DFT results

L21 TaCo$_{2}$Al, vanadium incorporated on the tantalum sublattice, substituted fraction x = 1/8
functional: PBEsol
density of states within about 0.4 eV of the Fermi level: 0.576 states/eV per atom
spin polarisation near the Fermi level: 3.47 %
net spin moment of the cell: 15.56 μB
largest spin moment on one atom: 0.983 μB

triclinic ZnGaAlTeSe$_{3}$ (No. 1), conduction-band electrons
functional: HSE06+SOC
Seebeck coefficient at 900 K (doping 1e+18 per cm³): -567 μV/K
Seebeck coefficient at 900 K (doping 1e+19 per cm³): -376 μV/K
Seebeck coefficient at 900 K (doping 1e+20 per cm³): -217 μV/K
Seebeck coefficient at 900 K (doping 1e+21 per cm³): -108 μV/K

tetragonal Ga$_{2}$AlP$_{3}$ (No. 119)
functional: r2SCAN
density: 3.52 g/cm³
energy above competing phases: 3 meV/atom
cohesive energy: 3.83 eV/atom

trigonal Cr$_{2}$N (No. 162)
functional: LDA
spin moment of Cr: 0.00 μB

monoclinic La$_{2}$InRhO$_{6}$ (No. 14)
functional: r2SCAN
elastic constant (C11): 245 GPa
elastic constant (C12): 160 GPa
elastic constant (C13): 127 GPa
elastic constant (C22): 233 GPa
elastic constant (C23): 123 GPa
elastic constant (C33): 274 GPa

monoclinic Na$_{2}$SrMnBr$_{8}$ (No. 10)
functional: r2SCAN+U+rVV10
formation energy: -1.41 eV per atom

monoclinic BaMnAlF$_{7}$ (No. 15), T = 300 K
functional: r2SCAN+U
lattice thermal conductivity (a): 0.88 W/(m K)
lattice thermal conductivity (b): 0.98 W/(m K)
lattice thermal conductivity (c): 1.1 W/(m K)

orthorhombic Ni$_{5}$GeSb (No. 63)
functional: r2SCAN
formation energy: -0.14 eV per atom

Sr2Ni3ZnGe4 (P-4m2)
functional: r2SCAN
quadrupole coupling size (Zn): 0.926 MHz
highest NQR line (Zn): 0.278 MHz

orthorhombic InAlSeS$_{2}$ (No. 36), conduction-band electrons
functional: r2SCAN+SOC
Seebeck coefficient at 600 K (doping 1e+18 per cm³): -463 μV/K
Seebeck coefficient at 600 K (doping 1e+19 per cm³): -274 μV/K
Seebeck coefficient at 600 K (doping 1e+20 per cm³): -145 μV/K
Seebeck coefficient at 600 K (doping 1e+21 per cm³): -80 μV/K

ε-Fe, substitutional iridium (Ir$_\text{Fe}$), substituted fraction x = 1/36
functional: optPBE-vdW
remark: doubtful: it includes the strain energy of another functional's geometry
substitution energy: -0.11 eV

ScNaCs$_{2}$Sb$_{2}$ (Ibam, #72)
functional: r2SCAN+rVV10
calculated least direct gap with spin-orbit coupling: 1.37 eV